Ga(010) bonded to M′-fergusonite-structured YTaO4(010) was studied in r2SCAN+rVV10 with HSE06 band edges, where its n-type barrier height equals 0.98 eV.